Compound, Symmetry, Functional, RPA decomposition energy per H2 released [eV per molecule]
γ-TiH, P42/mmc, the RPA on a reaction (on r2SCAN's orbitals), 1.42